DFT results

HSE predicts that FeI2Li3Se2 [P-4m2, No. 115] has a conventional cell volume (Z = 1) of 216.5 Å³.
PBEsol+D3 gives CsFI [I4/mmm, No. 139] a conventional cell volume (Z = 4) of 392.4 Å³ and a volume per atom of 32.70 Å³.
r²SCAN predicts that WC-type zirconium monotelluride has a conventional cell volume of 48.54 Å³, a number of atoms in the cell of 2 and a volume per atom of 24.27 Å³.
PBEsol+D3(BJ) gives chalcopyrite copper aluminum disulfide a conventional cell volume of 283.2 Å³ and a number of atoms in the cell of 16.
PET-OMAD-S (machine-learned potential) predicts that WO3 (tungsten trioxide) [P4/nmm, No. 129] has a conventional cell volume of 111.3 Å³, a number of formula units Z of 2 and a volume per atom of 13.91 Å³.
HSE predicts that In2Al2N3Sb [Pm] has a conventional cell volume (8 atoms) of 132.1 Å³ and a volume per atom of 16.51 Å³.
GGA-PBEsol gives Ga2Y [P6/mmm, No. 191] a conventional cell volume of 60.54 Å³, a number of atoms in the cell of 3 and a volume per atom of 20.18 Å³.
GGA-PBEsol gives GePrRu [P4/nmm, No. 129] a conventional cell volume (Z = 2) of 120.5 Å³ and a volume per atom of 20.09 Å³.